Computed values

Calculations on Zn8SnSi7Sb4As12 (P1) with r²SCANh yield a formation energy of -0.2 eV per atom.

With r²SCAN, we obtain for orthorhombic Th3PN6 (Cmc2_1) a formation energy of -1.5 eV per atom.

With PBEsol, we obtain for Cd2Hg3ZnS6 (Cm) a formation energy of -0.4 eV per atom.

With vdW-DF, we obtain for orthorhombic Zr2BN (Cmcm) (remark: doubtful: it includes the strain energy of another functional's geometry) a formation energy of -1.3 eV per atom.

Calculations on high-temperature Ru2Ge3 with HSE06 yield a formation energy of -0.5 eV per atom.

With MACE-MPA-0 (machine-learned potential), we obtain for tetragonal Mn5Te4 (I4/m) a formation energy of -0.1 eV per atom.

With SevenNet-0 (machine-learned potential), we obtain for tetragonal Ca2MgNi4Ga3 (P-4m2) a formation energy of -0.4 eV per atom.

With r²SCAN+SOC, we obtain for orthorhombic Ba2Ca2Mg3Cd (Fmmm) (superlattice with 1/1 periodicity) a formation energy of -0.1 eV per atom.

With r²SCAN, we obtain for orthorhombic NiInGe (Cmce) a formation energy of -0.2 eV per atom.

Calculations on LaCu2Si (Cmcm) with vdW-DF3-opt2 yield a formation energy of -0.4 eV per atom.

With r²SCAN+rVV10, we obtain for GeB2Se5 (Pbcn) a formation energy of -0.2 eV per atom.

Calculations on monoclinic Cd4Se2STe (Pm) with LDA yield a formation energy of -0.5 eV per atom.

With r²SCAN+rVV10, we obtain for tetragonal CdBe4Te5 (I-4m2) a formation energy of -0.4 eV per atom.

With r²SCAN, we obtain for orthorhombic YPdAu2 (Fmmm) a formation energy of -0.8 eV per atom.

When CrN (face centred cubic, Fm-3m) is measured, the formation enthalpy is -125 kJ/mol, or -0.648 eV/atom. Calculations on orthorhombic CrN (Pnma) with RPA@r²SCAN yield a formation energy of -0.5 eV per atom.

With PET-OMat-S (machine-learned potential), we obtain for orthorhombic Nb5Ge (Cmmm) a formation energy of -0.2 eV per atom.

Calculations on α-FeP4 with revTPSS yield a formation energy of -0.4 eV per atom.

With r²SCAN+U, we obtain for monoclinic RaCoTeO6 (C2) a formation energy of -1.7 eV per atom.

Calculations on tetragonal PbCdSe2 (P4/nmm) with PBEsol+SOC (remark: doubtful: it includes the strain energy of another functional's geometry) yield a formation energy of -0.4 eV per atom.

With r²SCAN, we obtain for hexagonal Mg3BN3 (P6_3/m) a formation energy of -1.0 eV per atom.

Calculations on monoclinic BiMnSe2Br (C2/m) with r²SCAN+rVV10 yield a formation energy of -0.8 eV per atom.

With PET-OMat-S (machine-learned potential), we obtain for monoclinic SnGeSi8 (Cm) a formation energy of 0.1 eV per atom.

Calculations on monoclinic InAlS2 (Cm) with HSE06 yield a formation energy of -0.9 eV per atom.

Calculations on triclinic MgIn2SeS3 (P1) with PBEsol yield a formation energy of -0.8 eV per atom.